DFT results

Q: What does DFT (LDA) give for Cd$_4$SSe$_2$Te (R3m)?
A: The cell volume (hexagonal axes) is 538.3 Å³ and the number of formula units Z is 3.